Calculated properties

crystal	space group	theory	volume of the conventional unit cell [Å³]	number of formula units Z	volume per atom [Å³]
RuRhAl₂	Fm3̄m	r²SCAN	210.9	4	13.18